Calculated properties

- LiScSeTe (#156): r2SCAN+rVV10, harmonic vibrational entropy S_vib at 298 K (r2SCAN) 136.0 J/(mol K), r2SCAN frequency of the softest cell-doubling mode (imaginary shown as negative) 12 cm⁻¹, highest optical phonon frequency at the Gamma point calculated with r2SCAN without LO/TO splitting 378 cm⁻¹, average phonon frequency (r2SCAN) 176 cm⁻¹, E_ZPE (r2SCAN) 32.8 meV/atom, ω_upper/ω_lower of the lowest phonon gap (r2SCAN+vdW, 1 for no gap) 1.18
- KLiTe (#129): r2SCAN, harmonic vibrational entropy S_vib at 298 K (r2SCAN) 114.3 J/(mol K), r2SCAN frequency of the softest cell-doubling mode (imaginary shown as negative) 28 cm⁻¹, highest optical phonon frequency at the Gamma point calculated with r2SCAN without LO/TO splitting 332 cm⁻¹, average phonon frequency (r2SCAN) 153 cm⁻¹, E_ZPE (r2SCAN) 28.5 meV/atom, r2SCAN most negative phonon frequency (0 if no imaginary modes) 0 cm⁻¹
- CsRbPtP2 (Cmcm): r2SCAN+rVV10, harmonic vibrational entropy S_vib at 298 K (r2SCAN) 213.5 J/(mol K), r2SCAN frequency of the softest cell-doubling mode (imaginary shown as negative) 30 cm⁻¹, highest optical phonon frequency at the Gamma point calculated with r2SCAN without LO/TO splitting 507 cm⁻¹, average phonon frequency (r2SCAN) 146 cm⁻¹, E_ZPE (r2SCAN) 27.2 meV/atom, high-to-low edge ratio of the lowest-lying vibrational band gap at the r2SCAN level (1 if no gap opens) 1.44
- CdP₄ (#14): r2SCAN, harmonic vibrational entropy S_vib at 298 K (r2SCAN) 140.0 J/(mol K), r2SCAN frequency of the softest cell-doubling mode (imaginary shown as negative) 30 cm⁻¹, highest optical phonon frequency at the Gamma point calculated with r2SCAN without LO/TO splitting 479 cm⁻¹, average phonon frequency (r2SCAN) 253 cm⁻¹, E_ZPE (r2SCAN) 47.0 meV/atom, r2SCAN most negative phonon frequency (0 if no imaginary modes) 0 cm⁻¹
- KLuTe₂ (#166): r2SCAN+rVV10, harmonic vibrational entropy S_vib at 298 K (r2SCAN) 179.2 J/(mol K), r2SCAN frequency of the softest cell-doubling mode (imaginary shown as negative) 29 cm⁻¹, highest optical phonon frequency at the Gamma point calculated with r2SCAN without LO/TO splitting 150 cm⁻¹, average phonon frequency (r2SCAN) 102 cm⁻¹, E_ZPE (r2SCAN) 18.9 meV/atom, high-to-low edge ratio of the lowest-lying vibrational band gap at the r2SCAN level (1 if no gap opens) 1